First-principles data

compound  symmetry  theory  remark  result
CuSiO3·H2O dioptase  -  PBE+D3  in its own antiferromagnetic order  magnetic moment 0.00 μB per formula unit
L10 iron platinum  P4/mmm  vdW-DF2  -  total magnetic moment 3.3 μB/formula unit
monoclinic LiCa2BiSe4  Pm  r2SCAN+rVV10  -  magnetic moment 0.00 μB/formula unit
orthorhombic CuTh2N3  Immm  DFT (r2SCAN)  -  net moment 0.00 μB/formula unit
cubic FeCo2Pt  Fm-3m  DFT (LDA)  another spin order may be lower  magnetic moment per formula unit 6.30 μB
TlVWO6  Ima2  DFT (r2SCAN)  -  magnetic moment 0.00 μB per formula unit
tetragonal Mg2PdH2  I4/mmm  DFT-PBEsol  -  magnetic moment 0.00 μB per formula unit
FeSn  P4/mmm  DFT (r2SCAN)  -  magnetic moment 0.00 μB/formula unit
Ti4VO8  P1  r2SCAN+U+rVV10  -  net moment 0.00 μB/formula unit
Cs2IrCl3I3  R3m  DFT (r2SCAN)  another spin order may be lower  magnetic moment per formula unit 1.00 μB
tetragonal CeRh2B2C  I4/mmm  DFT-PBE  -  magnetic moment 0.19 μB per formula unit
tetragonal CaAl2Te4  I422  r2SCAN+rVV10  -  net magnetic moment 0.00 μB/formula unit
monoclinic Gd2Cl3 (gadolinium sesquichloride)  C2/m  DFT (r2SCAN)  -  net moment 0.00 μB/formula unit
Sc5Pb3  P63/mcm  DFT (r2SCAN)  the magnetic order is undecided  magnetic moment 0.50 μB/formula unit
trigonal Mg6Zn4In3Te14  P-3m1  r2SCAN+rVV10  -  magnetic moment 0.00 μB/formula unit
LaAsP4  P21/m  DFT (r2SCAN)  -  net magnetic moment 0.00 μB/formula unit
tetragonal ZnAl32Sn15Te16  P-4  HSEsol  -  total magnetic moment per formula unit 0.00 μB
Mn7IrO16  Cmmm  r2SCAN+U  the magnetic order is undecided  net moment 14.00 μB per formula unit
Cu17S8  P2  r2SCAN+rVV10  -  magnetic moment 0.00 μB/formula unit
FeCo2Sn  P4/mmm  LDA (VWN)  another spin order may be lower  net magnetic moment per formula unit 5.00 μB
tetragonal RhSi4O10  P4/ncc  rVV10  another spin order may be lower  total spin moment per formula unit 3.0 μB
tetragonal CoNiTe2O2  P4mm  PBEsol+SOC  another spin order may be lower  magnetic moment 0.70 μB per formula unit
Mn6PtGe2O9  Fm-3m  PBE+U  -  total spin moment 0.00 μB per formula unit
monoclinic Ta4MoWO12  C2/m  DFT (r2SCAN)  doubtful; another spin order may be lower  magnetic moment 4.02 μB/formula unit
cubic Tl2SiF6 (thallium hexafluorosilicate)  Fm-3m  r2SCAN+rVV10  -  magnetic moment 0.00 μB per formula unit
orthorhombic Na2NiF4  Pbam  DFT (r2SCAN)  the magnetic order is undecided  magnetic moment per formula unit 0.00 μB
rhombohedral Cr5O12Cl3  R3  r2SCAN+rVV10  the magnetic order is undecided  magnetic moment per formula unit 3.0 μB
LuAuO2  R-3m  DFT-PBE  -  net magnetic moment 0.00 μB per formula unit
monoclinic Hf8ON2  C2/m  DFT (r2SCAN)  -  net magnetic moment per formula unit 0.00 μB
orthorhombic La3ZnO  Cmcm  r2SCAN+rVV10  -  magnetic moment 0.00 μB/formula unit
Heusler FeCo2Ga  -  TPSS  -  net moment per formula unit 5.00 μB
In3Sn2Te6  R-3m  r2SCAN+rVV10  -  total magnetic moment per formula unit 0.00 μB